Q: What does LDA give for CaMgGa2Al (space group #22)?
A: The conventional cell volume is 399.6 Å³ and the number of atoms in the cell is 20.

Task: estimate the PBEsol result for In4YB3N8 (space group #156).
Answer: unit cell volume (Z = 1) 192.9 Å³ and volume per atom 12.05 Å³

Task: estimate the PBE+U result for GdOsB2 (space group #62).
Answer: unit cell volume (Z = 4) 205.1 Å³

Task: estimate the r²SCAN result for HfAu6Zn5 (space group #10).
Answer: unit-cell volume (Z = 1) 196.3 Å³ and volume per atom 16.36 Å³

Task: estimate the PET-OMAD-S (machine-learned potential) result for Pd8Sn3PbGe4 (space group Cm).
Answer: volume of the conventional unit cell 561.1 Å³ and number of formula units Z 2

Task: estimate the r²SCAN result for Ti3Fe (space group Immm).
Answer: unit cell volume (8 atoms) 120.8 Å³

Task: estimate the r²SCAN result for Ti4Ge4AsTe3 (space group #99).
Answer: unit-cell volume 224.5 Å³ and number of atoms in the cell 12

Q: What does AM05 give for titanium monotelluride (space group #187)?
A: The volume of the conventional unit cell is 41.57 Å³, the number of atoms in the cell is 2 and the volume per atom is 20.78 Å³.

Task: estimate the r²SCAN result for LaTiNbO6 (space group Cm).
Answer: cell volume (18 atoms) 250.0 Å³

Task: estimate the r2SCAN+rVV10 result for Pb3WO6 (space group P21/c).
Answer: conventional cell volume (Z = 4) 678.4 Å³ and volume per atom 16.96 Å³

Task: estimate the PBE+D3(BJ) result for ZrSeTe (space group #156).
Answer: unit cell volume (9 atoms) 238.6 Å³

Task: estimate the r2SCAN+rVV10 result for Hf6PdZn (space group Pm-3).
Answer: unit cell volume 156.7 Å³ and number of formula units Z 1